Simulation summary

Formula; Space group; Functional; Spin moment of Co [μB]
alpha-CoI2; P-3m1; HSE06; 2.65
CoGa3; P42/mnm; HSEsol; 0.00